orthorhombic Co₂LaCa (space group Amm2)
functional: r2SCAN
plasma frequency: 1.55 eV
rms Fermi velocity: 2.23 ×10⁵ m/s
resistivity times mean free path: 49.3 ×10⁻¹⁶ Ω m²
lowest plasma frequency: 1.28 eV
highest plasma frequency: 1.69 eV
resistivity times mean free path along best axis: 40.6 ×10⁻¹⁶ Ω m²

tetragonal Cr₈Fe₃MgO₁₆ (space group P-4m2), temp. 300 K
functional: r²SCAN+U
lattice thermal conductivity within one 100 nm grain (a): 8.0 W/(m K)
lattice thermal conductivity within one 100 nm grain (b): 8.0 W/(m K)
lattice thermal conductivity within one 100 nm grain (c): 7.5 W/(m K)

trigonal NiAg₂K₃Cl₈ (space group P-3m1)
functional: r²SCAN+U+rVV10
net magnetic moment: 0.07 μB per atom

tetragonal In₃NbTi₄ (space group I4/mmm)
functional: r2SCAN
volume: 18.5 Å³ per atom

Li5OsO6 (space group C2/m)
functional: r2SCAN
gap slope with pressure: -6.3 meV/GPa
calculated gap slope with log volume: 0.59 eV
calculated least direct gap slope with log volume: 1.00 eV
log moment slope with log volume: 0.39
hydrostatic bulk modulus: 93.9 GPa

orthorhombic AlAuTe₂ (space group Pccm), CB electrons
functional: HSE06+SOC
highest power factor over relaxation time (300 K): 2.4 ×10¹⁰ W/(m K² s)
highest power factor over relaxation time (600 K): 6.7 ×10¹⁰ W/(m K² s)
highest power factor over relaxation time (900 K): 14 ×10¹⁰ W/(m K² s)

orthorhombic NiMg₂O₄ (space group Imma)
functional: r²SCAN+U shifted to the HSE06 gap
calculated onset above band gap: 0.48 eV
onset of direct absorption at 10 per μm: 2.77 eV
direct absorption at 589 nm: 0.00 per μm
efficiency of an ideal solar cell 0.5 μm thick by direct absorption: 9.3 %

Ge3Sb2O9 (space group P63/m), holes
functional: HSE06+SOC
Seebeck coefficient at 300 K (doping 1e+18 per cm³): 551 μV/K
Seebeck coefficient at 300 K (doping 1e+19 per cm³): 354 μV/K
Seebeck coefficient at 300 K (doping 1e+20 per cm³): 169 μV/K

monoclinic TiCoBi₂O₆ (space group P2₁/c)
functional: r²SCAN+U
electrons per atom (filled shells, Bi 6s): 1.8
band centre from the valence band top (filled shells, Bi 6s): -8.52 eV
electrons per atom (filled shells, Bi 6p): 1.2
band centre from the valence band top (filled shells, Bi 6p): -4.36 eV
electrons per atom (filled shells, Co 3d): 7.2
band centre from the valence band top (filled shells, Co 3d): -2.81 eV

monoclinic SrLi₂Rb₂F₇ (space group C2/m)
functional: HSE06
sizes of the largest moments within atomic spheres (F): 0.53 μB

C4H12NBr (space group P4/nmm)
functional: r²SCAN+rVV10
density: 1.67 g/cm³
energy above competing phases: 104 meV/atom
cohesive energy: 3.86 eV/atom

tetragonal RhUSi₅ (space group P4/mmm)
functional: PBEsol
density of states within about 0.2 eV of the Fermi level: 0.843 states/eV per atom

trigonal Rb₃As₂Br₉ (space group P-3m1)
functional: r²SCAN+rVV10
energy above hull: 0.0 meV/atom
cohesive energy: 2.75 eV/atom
density: 4.14 g/cm³

luzonite-type GaIn₃As₄ (space group P-43m), native arsenic interstitial, optimal growth conditions for forming the defect
functional: r²SCAN+rVV10 with HSE06 band edges
formation energy with Fermi level at valence band top (charge +3): 2.42 eV
formation energy with Fermi level at valence band top (charge +2): 2.58 eV
formation energy with Fermi level at valence band top (charge +1): 2.04 eV
formation energy with Fermi level at valence band top (charge 0): 2.62 eV

monoclinic RhMg₈Ge₂ (space group C2/m)
functional: r2SCAN
plasma frequency: 3.14 eV
rms Fermi velocity: 5.89 ×10⁵ m/s
resistivity times mean free path: 31.4 ×10⁻¹⁶ Ω m²
lowest plasma frequency: 2.17 eV
highest plasma frequency: 3.56 eV
resistivity times mean free path along best axis: 25.5 ×10⁻¹⁶ Ω m²

hexagonal Ga₃CoCa₃Ge₂ (space group P-62m)
functional: r2SCAN
log moment slope with log volume: 1.59
hydrostatic bulk modulus: 59.5 GPa

AgMgBe2AlTe5 (space group P1), bands: r2scan, direction: fastest, kelvin: 300, field: 100, length: 50
functional: Monte Carlo on r²SCAN's valleys
electron mobility along the field by Monte Carlo: 120 cm²/(V s)

CrV2NbN4 (space group C2/m)
functional: BLYP
net magnetic moment: 0.34 μB per atom

monoclinic Sm₂LaLi₃Se₆ (space group C2/m)
functional: r2SCAN
hole mass (normal to the ab plane): 0.38 m_e
hole mass (along b): 2.0 m_e
hole mass (along a): 2.0 m_e

Hf6VSb2 (space group P-62m)
functional: OFR2
volume: 20.6 Å³ per atom

trigonal Zn₃Ni₄Ta₂ (space group P-3m1)
functional: r2SCAN
absorption of a small sphere in water (400 to 700 nm): 10 μm²/μm³
absorption of a small sphere in water (700 to 1350 nm): 5.4 μm²/μm³

tetragonal PtRhSr₂N (space group P4/mmm)
functional: r2SCAN
permittivity at 633 nm (ε1): 1.4
permittivity at 633 nm (ε2): 12

monoclinic VAgBr₄ (space group C2/c)
functional: r²SCAN+U+rVV10 shifted to the HSE06 gap
refractive index at long wavelengths: 2.24
electronic permittivity: 5.01
refractive index at 589 nm: 2.77
birefringence at long wavelengths: 0.298
birefringence at 589 nm: 1.143
onset of direct absorption at 1 per μm: 2.01 eV

altaite (lead telluride), ε_[110] = +2.25%, uniaxial
functional: PBEsol
lowest optical phonon at the zone centre (negative if imaginary): 30.37 cm⁻¹